Calculated properties

tetragonal SrPdAl<sub>3</sub> in I4mm, No. 107 / r2SCAN meta-GGA / mean atoms-in-molecules (AIM) basin volume for Sr 18.7 Å3 / mean atoms-in-molecules (AIM) basin volume for Pd 33.3 Å3 / mean atoms-in-molecules (AIM) basin volume for Al 17.5 Å3
hexagonal Ti<sub>4</sub>ZnGaC<sub>2</sub> in P-6m2, No. 187 / r2SCAN meta-GGA / mean atoms-in-molecules (AIM) basin volume for Ti 9.9 Å3 / mean atoms-in-molecules (AIM) basin volume for Zn 21.7 Å3 / mean atoms-in-molecules (AIM) basin volume for Ga 21.9 Å3 / mean atoms-in-molecules (AIM) basin volume for C 13.0 Å3
tetragonal Fe<sub>6</sub>AlSi in P4/mmm, No. 123 / r2SCAN meta-GGA / mean atoms-in-molecules (AIM) basin volume for Fe 12.3 Å3 / mean atoms-in-molecules (AIM) basin volume for Al 7.0 Å3 / mean atoms-in-molecules (AIM) basin volume for Si 13.2 Å3
hexagonal Hf<sub>4</sub>AuZnN<sub>2</sub> in P-6m2, No. 187 / r2SCAN meta-GGA / mean atoms-in-molecules (AIM) basin volume for Hf 13.6 Å3 / mean atoms-in-molecules (AIM) basin volume for Au 25.2 Å3 / mean atoms-in-molecules (AIM) basin volume for Zn 22.0 Å3 / mean atoms-in-molecules (AIM) basin volume for N 11.9 Å3
tetragonal CaAc<sub>2</sub>InN in P4/mmm, No. 123 / r2SCAN+rVV10 / mean atoms-in-molecules (AIM) basin volume for Ca 15.6 Å3 / mean atoms-in-molecules (AIM) basin volume for Ac 29.0 Å3 / mean atoms-in-molecules (AIM) basin volume for In 50.1 Å3 / mean atoms-in-molecules (AIM) basin volume for N 17.9 Å3
rhombohedral KYS<sub>2</sub> in R-3m, No. 166 / r2SCAN+rVV10 / mean atoms-in-molecules (AIM) basin volume for K 20.6 Å3 / mean atoms-in-molecules (AIM) basin volume for Y 14.5 Å3 / mean atoms-in-molecules (AIM) basin volume for S 33.4 Å3
MgInBr3 in Pnma / r2SCAN+rVV10 / mean atoms-in-molecules (AIM) basin volume for Mg 5.9 Å3 / mean atoms-in-molecules (AIM) basin volume for In 29.0 Å3 / mean atoms-in-molecules (AIM) basin volume for Br 35.3 Å3
Ca2CoRh4B4 in Fmmm / r2SCAN meta-GGA / mean atoms-in-molecules (AIM) basin volume for Ca 12.3 Å3 / mean atoms-in-molecules (AIM) basin volume for Co 13.0 Å3 / mean atoms-in-molecules (AIM) basin volume for Rh 16.9 Å3 / mean atoms-in-molecules (AIM) basin volume for B 9.2 Å3
Pb5Zr3Ti2O15 in Cm / r2SCAN meta-GGA / mean atoms-in-molecules (AIM) basin volume for Pb 20.7 Å3 / mean atoms-in-molecules (AIM) basin volume for Zr 10.0 Å3 / mean atoms-in-molecules (AIM) basin volume for Ti 7.1 Å3 / mean atoms-in-molecules (AIM) basin volume for O 13.2 Å3
orthorhombic LaMgZn<sub>10</sub> in Pmmm, No. 47 / r2SCAN meta-GGA / mean atoms-in-molecules (AIM) basin volume for La 22.4 Å3 / mean atoms-in-molecules (AIM) basin volume for Mg 7.8 Å3 / mean atoms-in-molecules (AIM) basin volume for Zn 17.3 Å3
CdFeSn(PO4)3 in R3c / r2SCAN+U / mean atoms-in-molecules (AIM) basin volume for Cd 16.4 Å3 / mean atoms-in-molecules (AIM) basin volume for Fe 7.5 Å3 / mean atoms-in-molecules (AIM) basin volume for Sn 9.5 Å3 / mean atoms-in-molecules (AIM) basin volume for P 2.8 Å3 / mean atoms-in-molecules (AIM) basin volume for O 15.7 Å3
monoclinic Tl<sub>2</sub>Ag<sub>2</sub>PaSe<sub>4</sub> in C2/m, No. 12 / r2SCAN+rVV10 / mean atoms-in-molecules (AIM) basin volume for Tl 28.5 Å3 / mean atoms-in-molecules (AIM) basin volume for Ag 19.5 Å3 / mean atoms-in-molecules (AIM) basin volume for Pa 21.4 Å3 / mean atoms-in-molecules (AIM) basin volume for Se 29.4 Å3